When amorphous Ge–Sb–S (8 at.% Ge, 24 at.% Sb and 68 at.% S) is calculated with r2SCAN+rVV10 (remark: a learned potential made the glass), the vibrational entropy (300 K) is 4.16 k_B per atom and the phonon zero-point energy is 36.6 meV per atom. Experiment gives Ni3Sn2S2 (R-3m) a density of 6.97 g/cm³ (rhombohedral, calculated from X-ray cell). We ran DFT-r2SCAN on shandite-type Ni3Sn2S2 (R-3m) and found that its energy above the convex hull is 1 meV per atom, its cohesive energy (E_coh) is 4.16 eV atom⁻¹, its total DOS at the Fermi energy is 0.40 per eV per atom, its unrenormalised electronic heat capacity coefficient is 6.65 mJ/(mol K²), its density is 6.95 g/cm³ and its ΔH_f (incl. SOC) is -0.383 eV atom⁻¹. We ran DFT-r2SCAN on rhombohedral YNiSi2 (R-3m) and found that its energy above the convex hull is 69 meV per atom, its cohesive energy (E_coh) is 5.33 eV atom⁻¹, its total DOS at the Fermi energy is 0.30 per eV per atom, its unrenormalised electronic heat capacity coefficient is 2.84 mJ/(mol K²) and its density is 5.15 g/cm³. We ran DFT-r2SCAN on orthorhombic TiCoB3 (Cmcm) and found that its energy above the convex hull is 34 meV per atom, its cohesive energy (E_coh) is 6.35 eV atom⁻¹, its total DOS at the Fermi energy is 0.18 per eV per atom, its unrenormalised electronic heat capacity coefficient is 2.10 mJ/(mol K²) and its density is 5.66 g/cm³. We ran r2SCAN+U+rVV10 on monoclinic NaTl3V2Cl9 (C2/m) and found that its energy above the convex hull is 27 meV per atom, its total DOS at the Fermi energy is 0.23 per eV per atom, its unrenormalised electronic heat capacity coefficient is 8.0 mJ/(mol K²), its density is 4.74 g/cm³ and its ΔH_f (incl. SOC) is -1.425 eV atom⁻¹. We ran harmonic phonons in HSE06 (as a correction to r2SCAN's) on monoclinic Mg2TeO5 (C2/c) and found that its HSE06 vibrational entropy S_vib at 298 K is 123.2 J/(mol K), its isochoric phonon heat capacity at 298 K (harmonic, HSE06 hybrid functional) is 142.4 J/(mol K), its HSE06 ratio of the top to the bottom of the first phonon gap (1 if gapless) is 1, its highest Γ-point phonon frequency without LO-TO splitting (HSE06) is 790 cm^-1, its largest imaginary phonon frequency (HSE06, given as negative, 0 if none) is 0 cm^-1 and its lowest ω_opt(Γ) from HSE06 (< 0 if imaginary) is 152 cm^-1. When YZrIr (P-62m) is calculated with DFT-r2SCAN, the energy above the convex hull is 71 meV per atom, the cohesive energy (E_coh) is 6.40 eV atom⁻¹, the total DOS at the Fermi energy is 0.91 per eV per atom, the unrenormalised electronic heat capacity coefficient is 6.42 mJ/(mol K²), the density is 9.29 g/cm³ and the ΔH_f (incl. SOC) is -0.761 eV atom⁻¹. When tetragonal Ba2Mg4AuGe3 (P-4m2) is calculated with DFT-r2SCAN, the energy above the convex hull is 38 meV per atom, the cohesive energy (E_coh) is 3.15 eV atom⁻¹, the total DOS at the Fermi energy is 0.23 per eV per atom, the unrenormalised electronic heat capacity coefficient is 5.5 mJ/(mol K²), the density is 5.24 g/cm³ and the ΔH_f (incl. SOC) is -0.554 eV atom⁻¹. We ran DFT-r2SCAN on trigonal Ta3MoCr8 (P3m1) and found that its energy above the convex hull is 179 meV per atom, its cohesive energy (E_coh) is 4.65 eV atom⁻¹, its total DOS at the Fermi energy is 1.00 per eV per atom, its unrenormalised electronic heat capacity coefficient is 28.2 mJ/(mol K²), its density is 10.82 g/cm³ and its ΔH_f (incl. SOC) is 0.133 eV atom⁻¹. We ran DFT-r2SCAN on monoclinic ordered Y2GeSe0.5S0.5 (P2/m) and found that its energy above the convex hull is 32 meV per atom, its cohesive energy (E_coh) is 5.37 eV atom⁻¹, its total DOS at the Fermi energy is 0.14 per eV per atom, its unrenormalised electronic heat capacity coefficient is 1.36 mJ/(mol K²) and its density is 5.21 g/cm³. We ran PBEsol+DMFT on tetragonal PdAu2In (I-4m2) and found that its γ_el is 3.428 mJ/(mol K²). When BaMg2Ga2N4 (Cm) is calculated with DFT-r2SCAN, the C_V,m at 50 K is 26.1 J/(mol K), the C_V,m at 100 K is 70.2 J/(mol K), the C_V,m at 200 K is 136.8 J/(mol K), the C_V,m at 298 K is 172.8 J/(mol K), the C_V,m at 600 K is 208.8 J/(mol K) and the C_V,m at 1000 K is 218.7 J/(mol K). We ran DFT-r2SCAN on SrCa2Ag2Sn2 (R-3m) and found that its energy above the convex hull is 30 meV per atom, its cohesive energy (E_coh) is 3.17 eV atom⁻¹, its total DOS at the Fermi energy is 0.13 per eV per atom, its unrenormalised electronic heat capacity coefficient is 2.17 mJ/(mol K²), its density is 5.15 g/cm³ and its ΔH_f (incl. SOC) is -0.569 eV atom⁻¹. We ran DFT-r2SCAN on orthorhombic Y5Pd2In4 (Pbam) and found that its energy above the convex hull is 0.0 meV per atom, its cohesive energy (E_coh) is 4.29 eV atom⁻¹, its total DOS at the Fermi energy is 0.59 per eV per atom, its unrenormalised electronic heat capacity coefficient is 15.3 mJ/(mol K²) and its density is 6.91 g/cm³. When orthorhombic Al4SnO7 (Pmn2_1) is calculated with DFT-r2SCAN, the C_V,m at 50 K is 30 J/(mol K), the C_V,m at 100 K is 77 J/(mol K), the C_V,m at 200 K is 151 J/(mol K), the C_V,m at 298 K is 200 J/(mol K), the C_V,m at 600 K is 265 J/(mol K) and the C_V,m at 1000 K is 286 J/(mol K). We ran r2SCAN+U on FeOF (P42/m) and found that its 50 K vibrational entropy is 2.1 J/(mol K), its 100 K vibrational entropy is 11.4 J/(mol K), its 200 K vibrational entropy is 36.0 J/(mol K), its 298 K vibrational entropy is 57.6 J/(mol K), its 600 K vibrational entropy is 103.5 J/(mol K) and its 1000 K vibrational entropy is 140.1 J/(mol K). In experiments on TiAl (P4/mmm), the standard entropy is 12.5 cal/(mol K) (298 K). We ran DFT-r2SCAN on hexagonal TiAl (P-6m2) and found that its entropy (298.15 K) is 53.42 J/(mol K). When tetragonal MgPd9Sb2 (P4/mmm) is calculated with DFT-r2SCAN, the energy above the convex hull is 12 meV per atom, the cohesive energy (E_coh) is 4.08 eV atom⁻¹, the total DOS at the Fermi energy is 0.23 per eV per atom, the unrenormalised electronic heat capacity coefficient is 6.5 mJ/(mol K²), the density is 10.68 g/cm³ and the ΔH_f (incl. SOC) is -0.428 eV atom⁻¹. We ran DFT-PBEsol on Ca2AuBi (Fm-3m) and found that its lowest ω_opt(Γ) (< 0 if imaginary) is 37.47 cm^-1, its orientation-averaged linear thermal expansion coefficient α_L(300 K) is 23.18 ppm/K, its heat-capacity-weighted average of the mode Grüneisen parameters at room temperature is 2.140, its C_p at room temperature is 101.52 J/(mol K) and its entropy (298.15 K) is 194.40 J/(mol K). When rhombohedral MnFe6Co (R-3m) is calculated with DFT-r2SCAN, the energy above the convex hull is 68 meV per atom, the cohesive energy (E_coh) is 4.50 eV atom⁻¹, the total DOS at the Fermi energy is 0.44 per eV per atom, the unrenormalised electronic heat capacity coefficient is 8.24 mJ/(mol K²) and the density is 7.78 g/cm³. We ran PBEsol+DMFT on B2 RhGa (Pm-3m) and found that its γ_el is 1.586 mJ/(mol K²). When spinel HgAl2Se4 is calculated with DFT-r2SCAN, the 50 K vibrational entropy is 32.9 J/(mol K), the 100 K vibrational entropy is 89.6 J/(mol K), the 200 K vibrational entropy is 181.3 J/(mol K), the 298 K vibrational entropy is 244.3 J/(mol K), the 600 K vibrational entropy is 361.9 J/(mol K) and the 1000 K vibrational entropy is 450.1 J/(mol K). When monoclinic Co2Ta4Se13 (C2/m) is calculated with r2SCAN+rVV10, the energy above the convex hull is 50 meV per atom, the cohesive energy (E_coh) is 4.81 eV atom⁻¹, the total DOS at the Fermi energy is 0.08 per eV per atom, the unrenormalised electronic heat capacity coefficient is 3.8 mJ/(mol K²), the density is 7.46 g/cm³ and the ΔH_f (incl. SOC) is -0.679 eV atom⁻¹. When tetragonal MgHf2Mn (P4/mmm) is calculated with DFT-r2SCAN, the energy above the convex hull is 144 meV per atom, the cohesive energy (E_coh) is 4.35 eV atom⁻¹, the total DOS at the Fermi energy is 0.79 per eV per atom, the unrenormalised electronic heat capacity coefficient is 7.44 mJ/(mol K²), the density is 9.72 g/cm³ and the ΔH_f (incl. SOC) is 0.062 eV atom⁻¹. We ran PBEsol+DMFT on infinite-layer CaCuO2 and found that its γ_el is 3.876 mJ/(mol K²). We ran DFT-r2SCAN on tetragonal RaAc2PtO5 (P4/mbm) and found that its 50 K vibrational entropy is 36.9 J/(mol K), its 100 K vibrational entropy is 98.1 J/(mol K), its 200 K vibrational entropy is 198.9 J/(mol K), its 298 K vibrational entropy is 271.8 J/(mol K), its 600 K vibrational entropy is 416.7 J/(mol K) and its 1000 K vibrational entropy is 528.3 J/(mol K). We ran PBEsol+DMFT on hexagonal Ti4SiC2S (P-6m2) and found that its γ_el is 8.112 mJ/(mol K²). When cubic Ba2MnTeO6 (Fm-3m) is calculated with r2SCAN+U, the 50 K vibrational entropy is 17 J/(mol K), the 100 K vibrational entropy is 66 J/(mol K), the 200 K vibrational entropy is 161 J/(mol K), the 298 K vibrational entropy is 236 J/(mol K), the 600 K vibrational entropy is 391 J/(mol K) and the 1000 K vibrational entropy is 514 J/(mol K). In the lab, CuFeS2 (I-42d) shows a heat capacity of 100 J/(mol K) (copper pyrites, 303 K). We ran DFT-r2SCAN on chalcopyrite CuFeS2 and found that its C_V,m at 50 K is 24.8 J/(mol K), its C_V,m at 100 K is 51.6 J/(mol K), its C_V,m at 200 K is 80.0 J/(mol K), its C_V,m at 298 K is 89.6 J/(mol K), its C_V,m at 600 K is 97.2 J/(mol K) and its C_V,m at 1000 K is 98.8 J/(mol K). We ran DFT-r2SCAN on monoclinic Ba2ZnO3 (C2/c) and found that its C_V,m at 50 K is 38.4 J/(mol K), its C_V,m at 100 K is 79.2 J/(mol K), its C_V,m at 200 K is 117.6 J/(mol K), its C_V,m at 298 K is 132.6 J/(mol K), its C_V,m at 600 K is 144.6 J/(mol K) and its C_V,m at 1000 K is 147.6 J/(mol K). We ran DFT-r2SCAN on tetragonal Fe2CoGe (P4/mmm) and found that its energy above the convex hull is 91 meV per atom, its cohesive energy (E_coh) is 4.53 eV atom⁻¹, its total DOS at the Fermi energy is 0.62 per eV per atom, its unrenormalised electronic heat capacity coefficient is 5.84 mJ/(mol K²) and its density is 8.27 g/cm³. We ran PBEsol+DMFT on cubic ZrCo2Al (Pm-3m) and found that its γ_el is 13.428 mJ/(mol K²).